Compound, Space group, Theory, Volume [Å³/atom]
monoclinic WO2IBr, No. 9, r²SCAN+rVV10, 23.3